Compound & Symmetry & System & Functional & Remark & Result \\
\hline
intermetallic Co$_{2}$Al$_{9}$ & P2$_{1}$/c, #14 & dilute limit of Sn doping & DFT (r2SCAN) & it replaces Al; with a chemical potential of -0.06 eV for the replaced atom & heat of solution ΔH$_{sol}$ from the pure element 0.74 eV \\
calcium bismuth palladium oxide CaBi$_{2}$PdO$_{6}$ & R3, #146 & n-type conduction & HSE06 + SOC & - & absolute Seebeck coefficient S(T = 900 K) at doping level N = 1e+18 cm⁻³ -722 μV/K; absolute Seebeck coefficient S(T = 900 K) at doping level N = 1e+19 cm⁻³ -524 μV/K; absolute Seebeck coefficient S(T = 900 K) at doping level N = 1e+20 cm⁻³ -327 μV/K; absolute Seebeck coefficient S(T = 900 K) at doping level N = 1e+21 cm⁻³ -141 μV/K \\
SrMgGe & Pnma & Al on Mg's site, in the growth that favours it most & r²SCAN with HSE06 band edges & further charges may be stable & charge-state +1 formation energy (E$_{F}$ at the VB maximum) 0.12 eV; charge-state 0 formation energy (E$_{F}$ at the VB maximum) 0.51 eV \\
Ni$_{5}$GeB & P4/mmm, #123 & - & DFT (r2SCAN) & - & free-carrier plasma frequency 3.68 eV; Fermi velocity v$_{F}$ (rms) 2.71 ×10⁵ m/s; resistivity–mean free path product (ρλ) 11.2 ×10⁻¹⁶ Ω m²; lowest plasma frequency ω$_{p}$ 3.53 eV; ħω_p (max) 3.96 eV; best-axis ρλ 10.0 ×10⁻¹⁶ Ω m² \\